DFT results

hexagonal RbInPH (P6_3mc) by PBEsol => softest optical mode frequency at q = 0 (negative if unstable) 46.39 cm^-1
monoclinic Ga2TeS2 (Cc), F substituting for Te (F(Te)) by HSE06 => transition level ε(+/-) measured from the VBM 1.48 eV, transition level ε(+/-) measured down from the CBM 1.04 eV